Crystal, Space group, Case, Method, Remark, Formation energy ΔEf with the Fermi level at the center of the bandgap [eV]
LiMg4Os2H13, #194, "magnesium vacancy, site 4e at 0 0 0.15, in equilibrium with the phases into which the crystal would decompose", r2SCAN with HSE06 band edges, further charges may be stable, 2.56